Simulation summary

Sr₂Fe₂OS₂H₂ (#139); DFT (PBEsol); volume of the conventional unit cell (18 atoms): 268.4 Å³
ScCrO₃ (#62); r2SCAN+U; conventional cell volume: 199.4 Å³; number of atoms in the cell: 20
InAl4PAs4 (Imm2); r2SCAN+SOC; volume of the conventional unit cell (20 atoms): 468.1 Å³
Ti2Ge3Si (C2); r2SCAN meta-GGA; unit cell volume: 184.3 Å³; number of formula units Z: 2; volume per atom: 15.36 Å³
Cr2O(PO4) (C2/c); r2SCAN+U; unit-cell volume: 358.1 Å³; number of atoms in the cell: 32
HfGeSi₂O₈ (#12); r2SCAN meta-GGA; unit cell volume: 222.9 Å³; number of formula units Z: 2
TiAgAl₂ (#119); DFT (PBEsol); volume of the unit cell (8 atoms): 127.7 Å³
CrFe₃As₃ (#9); r2SCAN+rVV10; unit-cell volume: 428.4 Å³; number of atoms in the cell: 28; volume per atom: 15.30 Å³
Li₃Mn₂In₃O₈ (#160); r2SCAN+U; conventional cell volume (hexagonal axes, Z = 3): 549.6 Å³; volume per atom: 11.45 Å³
Al₂TeSeS₃ (#8); rev-vdW-DF2; conventional cell volume: 335.9 Å³; number of formula units Z: 2; volume per atom: 23.99 Å³
Cs3Nb2AsSe11 (Cc); BEEF-vdW; volume of the unit cell: 2379 Å³; number of atoms in the cell: 68
InSn₃Te₄ (#123); r2SCAN+rVV10; volume of the unit cell: 249.8 Å³; number of formula units Z: 1
Ti₂P₄Te (#187); PW91; cell volume V (7 atoms): 175.4 Å³; volume per atom: 25.06 Å³
Cs₂K₂HfSe₄ (#21); r2SCAN meta-GGA; cell volume: 885.3 Å³; number of atoms in the cell: 18
SrPbCl₆ (#148); PET-MAD-S 1.6 (machine-learned potential); volume of the conventional unit cell (hexagonal axes): 752.3 Å³; number of atoms in the cell: 24
YCd2SbO6 (R3); r2SCAN meta-GGA; conventional cell volume (hexagonal axes, 30 atoms): 395.0 Å³
TlAgBaF₆ (#149); r2SCAN meta-GGA; cell volume V (9 atoms): 173.0 Å³; volume per atom: 19.22 Å³
PdIn₂ (#140); r2SCAN meta-GGA; volume of the conventional unit cell: 246.3 Å³; number of atoms in the cell: 12
NaPu(PO₄)₂ (#12); r2SCAN+U; volume of the unit cell (Z = 2): 344.6 Å³
CsCl-type PuTe; r2SCAN+rVV10; cell volume V: 55.16 Å³; number of atoms in the cell: 2
LiYO₂ (#166); r2SCAN meta-GGA; unit-cell volume (hexagonal axes): 180.4 Å³; number of atoms in the cell: 12
ZnO; r2SCAN meta-GGA; unit cell volume: 47.51 Å³; number of atoms in the cell: 4; volume per atom: 11.88 Å³
TaMoCo₆ (#123); DFT-LDA; volume of the unit cell (8 atoms): 88.50 Å³; volume per atom: 11.06 Å³
HfPdZnSi2 (I-4m2); HSE06 hybrid DFT; volume of the unit cell (Z = 2): 153.4 Å³